r2SCAN+D3(BJ)-ATM gives C6H2B2F2Se4 [P-1] a total (electronic + ionic) dielectric constant of 3.7. hybrid DFT (HSE06) predicts that Sc2Te4Zn [Fd-3m, #227] has a calculated band-gap energy of 0.19 eV.